Within SevenNet-0 (machine-learned potential), AlAg2SrSe4 in I222 is found to have a unit cell volume (Z = 2) of 414.0 Å³.
LuNaS2 in R-3m was studied in DFT-PBE, where its cell volume (hexagonal axes) equals 264.4 Å³ and its number of atoms in the cell equals 12.
Within DFT-PBEsol, Zn2CdS3 in P6_3mc is found to have a unit cell volume of 251.3 Å³ and a number of formula units Z of 2.
Within DFT-r2SCAN, gamma-SnF2 in P41212 is found to have a cell volume of 219.8 Å³ and a number of atoms in the cell of 12.